DFT results

r2SCAN+U run on MnSnTeO6 (space group P-31c) finished: √⟨u_c²⟩ of O at 298 K = 0.083 angstrom, root mean square atomic displacement (O, ⊥ c, 298 K) = 0.077 angstrom
r2SCAN+U run on NiCoGaO4 (space group P4122) finished: √⟨u_c²⟩ of O at 298 K = 0.066 angstrom, root mean square atomic displacement (O, ⊥ c, 298 K) = 0.065 angstrom
r2SCAN meta-GGA run on Er2Cu(SO4)2(TeO3)2 (space group P-1) finished: RMS atomic displacement (O, a axis, 298 K) = 0.103 angstrom, b-axis RMS displacement of O at 298 K = 0.103 angstrom, √⟨u_c²⟩ of O at 298 K = 0.102 angstrom
r2SCAN+rVV10 run on CuGa2Cl8 (space group P21/c) finished: RMS atomic displacement (Cl, a axis, 298 K) = 0.190 angstrom, b-axis RMS displacement of Cl at 298 K = 0.189 angstrom, √⟨u_c²⟩ of Cl at 298 K = 0.175 angstrom
r2SCAN meta-GGA run on Ca4ZnO5 (space group I4) finished: √⟨u_c²⟩ of Ca at 298 K = 0.074 angstrom, root mean square atomic displacement (Ca, ⊥ c, 298 K) = 0.071 angstrom, √⟨u_c²⟩ of Zn at 298 K = 0.090 angstrom, root mean square atomic displacement (Zn, ⊥ c, 298 K) = 0.114 angstrom, √⟨u_c²⟩ of O at 298 K = 0.083 angstrom, root mean square atomic displacement (O, ⊥ c, 298 K) = 0.085 angstrom
r2SCAN meta-GGA run on Zn2BeO3 (space group Imm2) finished: RMS atomic displacement (Zn, a axis, 298 K) = 0.081 angstrom, b-axis RMS displacement of Zn at 298 K = 0.078 angstrom, √⟨u_c²⟩ of Zn at 298 K = 0.077 angstrom, RMS atomic displacement (Be, a axis, 298 K) = 0.085 angstrom, b-axis RMS displacement of Be at 298 K = 0.073 angstrom, √⟨u_c²⟩ of Be at 298 K = 0.075 angstrom
r2SCAN meta-GGA run on NaBaZrF7 (space group Pnma) finished: RMS atomic displacement (Na, a axis, 298 K) = 0.122 angstrom, b-axis RMS displacement of Na at 298 K = 0.122 angstrom, √⟨u_c²⟩ of Na at 298 K = 0.126 angstrom, RMS atomic displacement (Ba, a axis, 298 K) = 0.091 angstrom, b-axis RMS displacement of Ba at 298 K = 0.091 angstrom, √⟨u_c²⟩ of Ba at 298 K = 0.104 angstrom
r2SCAN meta-GGA run on Sr5Ge2N6 (space group C2/c) finished: RMS atomic displacement (Sr, a axis, 298 K) = 0.112 angstrom, b-axis RMS displacement of Sr at 298 K = 0.105 angstrom, √⟨u_c²⟩ of Sr at 298 K = 0.103 angstrom, RMS atomic displacement (Ge, a axis, 298 K) = 0.070 angstrom, b-axis RMS displacement of Ge at 298 K = 0.082 angstrom, √⟨u_c²⟩ of Ge at 298 K = 0.071 angstrom
r2SCAN meta-GGA run on Nd2HfS5 (space group Pnma) finished: RMS atomic displacement (Nd, a axis, 298 K) = 0.085 angstrom, b-axis RMS displacement of Nd at 298 K = 0.072 angstrom, √⟨u_c²⟩ of Nd at 298 K = 0.082 angstrom, RMS atomic displacement (Hf, a axis, 298 K) = 0.076 angstrom, b-axis RMS displacement of Hf at 298 K = 0.074 angstrom, √⟨u_c²⟩ of Hf at 298 K = 0.073 angstrom
r2SCAN+rVV10 run on ordered In0.75Ga0.25Sb (space group I-42m) finished: √⟨u_c²⟩ of In at 298 K = 0.123 angstrom, root mean square atomic displacement (In, ⊥ c, 298 K) = 0.123 angstrom, √⟨u_c²⟩ of Ga at 298 K = 0.116 angstrom, root mean square atomic displacement (Ga, ⊥ c, 298 K) = 0.117 angstrom, √⟨u_c²⟩ of Sb at 298 K = 0.111 angstrom, root mean square atomic displacement (Sb, ⊥ c, 298 K) = 0.111 angstrom
r2SCAN meta-GGA run on lonsdaleite germanium finished: √⟨u_c²⟩ of Ge at 298 K = 0.081 angstrom, root mean square atomic displacement (Ge, ⊥ c, 298 K) = 0.085 angstrom
r2SCAN meta-GGA run on Sm2ZrS5 (space group Pnma) finished: RMS atomic displacement (Sm, a axis, 298 K) = 0.084 angstrom, b-axis RMS displacement of Sm at 298 K = 0.074 angstrom, √⟨u_c²⟩ of Sm at 298 K = 0.080 angstrom, RMS atomic displacement (Zr, a axis, 298 K) = 0.077 angstrom, b-axis RMS displacement of Zr at 298 K = 0.074 angstrom, √⟨u_c²⟩ of Zr at 298 K = 0.072 angstrom
r2SCAN meta-GGA run on Ca3BN3 (space group P63/m) finished: √⟨u_c²⟩ of Ca at 298 K = 0.080 angstrom, root mean square atomic displacement (Ca, ⊥ c, 298 K) = 0.081 angstrom, √⟨u_c²⟩ of B at 298 K = 0.070 angstrom, root mean square atomic displacement (B, ⊥ c, 298 K) = 0.078 angstrom, √⟨u_c²⟩ of N at 298 K = 0.087 angstrom, root mean square atomic displacement (N, ⊥ c, 298 K) = 0.079 angstrom
r2SCAN+U run on BaMn2O3 (space group Immm) finished: RMS atomic displacement (Ba, a axis, 298 K) = 0.083 angstrom, b-axis RMS displacement of Ba at 298 K = 0.094 angstrom, √⟨u_c²⟩ of Ba at 298 K = 0.087 angstrom, RMS atomic displacement (Mn, a axis, 298 K) = 0.087 angstrom, b-axis RMS displacement of Mn at 298 K = 0.078 angstrom, √⟨u_c²⟩ of Mn at 298 K = 0.073 angstrom